ordered Mg0.5Zn0.5Te (P3m1) was studied in DFT (LDA), where its volume of the unit cell equals 120.2 Å³ and its number of atoms in the cell equals 4.